Calculated properties

Within r2SCAN+U, Ti₆CCl₁₂ [P1] is found to have a field gradient Vzz (C) of 0.59 ×10²¹ V/m² and a field gradient's asymmetry (C) of 0.50.
Ga₃Na₄Ge₃O₁₂Cl sodalite was studied in r2SCAN meta-GGA, where its field gradient Vzz (O) equals 10.0 ×10²¹ V/m², its field gradient's asymmetry (O) equals 0.55, its quadrupole coupling size (O) equals 6.20 MHz, its highest NQR line (O) equals 1.77 MHz and its field gradient Vzz (Cl) equals 0.00 ×10²¹ V/m².
Within r2SCAN meta-GGA, intermetallic Y₃Cu₂In₄ [C2/m] is found to have a field gradient Vzz (Cu) of 4.70 ×10²¹ V/m², a field gradient's asymmetry (Cu) of 0.22, a quadrupole coupling size (Cu) of 25.0 MHz and a highest NQR line (Cu) of 12.6 MHz.
intermetallic Ti₃Fe₂Ga [P4/mmm] was studied in r2SCAN meta-GGA, where its field gradient Vzz (Ga) equals -2.99 ×10²¹ V/m², its field gradient's asymmetry (Ga) equals 0.00, its quadrupole coupling size (Ga) equals 12.4 MHz and its highest NQR line (Ga) equals 6.18 MHz.